Compound, Symmetry, Case, Method, Result
LuBiO3, C2/c, electrons, HSE06 with spin–orbit coupling, peak τ-scaled power factor σS²/τ at room temperature 4.9 ×10¹⁰ W/(m K² s); peak τ-scaled power factor σS²/τ at 600 K 14 ×10¹⁰ W/(m K² s); peak τ-scaled power factor σS²/τ at 900 K 24 ×10¹⁰ W/(m K² s)
CaIn₂P₂, "P6₃/mmc, No. 194", -, perturbation theory (r²SCAN), electronic relative permittivity ε_el provided to AMSET 10.1